NiBr2 [R-3m]; r2SCAN+U+rVV10; shortest Ni–Br distance 2.55 Å
rhombohedral InTlMg$_2$ [R$\bar{3}$m]; r2SCAN; shortest Mg–In distance 3.07 Å; shortest Mg–Tl distance 3.07 Å
Pb6O4(BO3)(NO3) [Pmmn]; r2SCAN+rVV10; shortest N–O distance 1.25 Å; shortest B–O distance 1.37 Å; shortest Pb–O distance 2.21 Å
trigonal UCrAlO$_6$ [P$\bar{3}$1c]; r2SCAN+U; shortest Al–O distance 1.90 Å; shortest Cr–O distance 1.97 Å; shortest U–O distance 2.11 Å